{"formula": "KRbCs2H4", "sg": "Cmmm", "xc": "r2SCAN meta-GGA", "unit cell volume (16 atoms) [Å³]": 466.4, "volume per atom [Å³]": 29.15}
{"formula": "CaBa2TeO6", "sg": "I4/m", "xc": "PET-OMAD-S+D3(BJ) (machine-learned potential)", "conventional cell volume (20 atoms) [Å³]": 293.6}
{"formula": "hexagonal Ag2O", "sg": "P-3m1", "xc": "MACE-MPA-0 (machine-learned potential)", "unit cell volume [Å³]": 43.51, "number of formula units Z": 1}
{"formula": "Co2Mo3AsN", "sg": "Fd-3m", "xc": "r2SCAN meta-GGA", "conventional cell volume (112 atoms) [Å³]": 1351, "volume per atom [Å³]": 12.06}